Simulation summary

| Compound | Space group | Theory | Result |
|---|---|---|---|
| tetragonal KPb4S5 | I4/m, no. 87 | PBEsol | unit-cell volume 510.8 Å³; number of formula units Z 2; volume per atom 25.54 Å³ |
| orthorhombic IrSiU | Pnma, no. 62 | PBEsol | cell volume 196.8 Å³; number of formula units Z 4 |
| trigonal AgInNi | P3m1, no. 156 | PBEsol | unit-cell volume 190.7 Å³; number of formula units Z 4 |
| tetragonal Hf4PdPt | P4/mmm, no. 123 | LAK | volume of the unit cell (Z = 1) 120.1 Å³ |